Computed values

- Ag4CuIn3 (space group No. 156): r2SCAN unit cell volume 151.6 Å³, number of formula units Z 1
- Ag2CuNbTe4 (space group P-42m): r2SCAN+rVV10 unit cell volume (8 atoms) 236.7 Å³